First-principles data

* rhombohedral ZnGeN2 (R-3m, rhombohedral): PET-MAD-S 1.6 (machine-learned potential) formation energy 0.1 eV/atom
* tetragonal TiTaSi (P4/nmm, tetragonal): DFT-r2SCAN formation energy -0.6 eV/atom
* trigonal TbCdBiTe (P3m1, trigonal): DFT-r2SCAN formation energy -0.8 eV/atom
* orthorhombic Li3PdO2F (Pmmm, orthorhombic): DFT-r2SCAN formation energy -2.0 eV/atom
* orthorhombic CsHIF7 (Amm2, orthorhombic): DFT-PBE formation energy -1.9 eV/atom
* hexagonal ZnS (P63/mmc, hexagonal): PBE+D3(BJ) (remark: doubtful: it includes the strain energy of another functional's geometry) formation energy -0.6 eV/atom [experiment: ZnS (zincblende, F-43m): formation enthalpy -206 kJ/mol (298.15 K)]
* LaNiC2 (Amm2): r2SCAN+rVV10 formation energy -0.4 eV/atom
* Rb3TiS3Br (P63): r2SCAN+rVV10 formation energy -1.6 eV/atom
* cubic TaWMoAl (F-43m, cubic): DFT-PBE (remark: doubtful: it includes the strain energy of another functional's geometry) formation energy 0.1 eV/atom
* TlPb2BrCl6 (P21/m): r2SCAN+rVV10 formation energy -1.2 eV/atom
* orthorhombic NaAgTe (Pnma, orthorhombic): HSEsol formation energy -0.7 eV/atom
* tetragonal Zr3TaCN3 (P4/mmm, tetragonal): DFT-r2SCAN formation energy -1.6 eV/atom
* tetragonal Zr2O(PO4)2 (I4/m, tetragonal): DFT-r2SCAN formation energy -3.0 eV/atom
* trigonal ScYGaN3 (P3m1, trigonal): PET-OMat-S+D3(BJ) (machine-learned potential) formation energy -1.3 eV/atom
* tetragonal RbReO4 (I41/amd, tetragonal): DFT-r2SCAN formation energy -2.0 eV/atom [experiment: RbReO4 (I41/a): formation enthalpy -256.9 kcal/mol (298 K)]
* trigonal Tl2GeBr6 (P-3m1, trigonal): rev-vdW-DF2 formation energy -0.6 eV/atom
* Hf6OsTe2 (P-62m): rev-vdW-DF2 formation energy -0.4 eV/atom
* Zn3Te2S (I-4m2): r2SCAN+rVV10 formation energy -0.6 eV/atom
* rhombohedral ScInSb2O6 (R3, rhombohedral): r2SCAN+rVV10 formation energy -2.1 eV/atom
* tetragonal TiCuGaAs (P4/nmm, tetragonal): r2SCAN+rVV10 formation energy -0.4 eV/atom
* orthorhombic Re2O5F (Cmmm, orthorhombic): DFT-r2SCAN formation energy -1.9 eV/atom
* cubic Mo3Al (Pm-3m, cubic): PET-OMat-S (machine-learned potential) formation energy 0.1 eV/atom
* trigonal Ti3SBr7 (P3m1, trigonal): r2SCAN+rVV10 formation energy -1.5 eV/atom
* tetragonal LiLuS2 (I41/amd, tetragonal): DFT-r2SCAN formation energy -2.1 eV/atom